Computed values

Ag2HgSiSe4 in I-42m, no. 121
functional: r2SCAN+SOC
remark: The undoped crystal's own electrons and holes change the coefficient by 10 μV/K or more up to 10¹⁹ per cm³ at 600 K and up to 10²⁰ at 900 K, and the second set's often at heavier doping and lower temperature too. Those values, of which some even have their sign reversed, hang on the gap, and on giving electrons and holes the same relaxation time. r2SCAN usually makes a gap too narrow. HSE06 gives these bands a gap of 0.94 eV
intrinsic conductivity per unit relaxation time (σ/τ) at room temperature: 0.0032 ×10¹⁸ per Ω m s
intrinsic conductivity per unit relaxation time (σ/τ) at T = 600 K: 0.21 ×10¹⁸ per Ω m s
intrinsic conductivity per unit relaxation time (σ/τ) at T = 900 K: 1.0 ×10¹⁸ per Ω m s

Au4SnP10 in R3m, no. 160
functional: r2SCAN+SOC
remark: The undoped crystal's own electrons and holes change the coefficient by 10 μV/K or more up to 10²⁰ per cm³ at 300 K, up to 10²⁰ at 600 K and up to 10²¹ at 900 K, and the second set's often at heavier doping and lower temperature too. Those values, of which some even have their sign reversed, hang on the overlap, and on giving electrons and holes the same relaxation time. r2SCAN can close a real gap. HSE06 gives these bands no gap
intrinsic conductivity per unit relaxation time (σ/τ) at room temperature: 18 ×10¹⁸ per Ω m s
intrinsic conductivity per unit relaxation time (σ/τ) at T = 600 K: 19 ×10¹⁸ per Ω m s
intrinsic conductivity per unit relaxation time (σ/τ) at T = 900 K: 20 ×10¹⁸ per Ω m s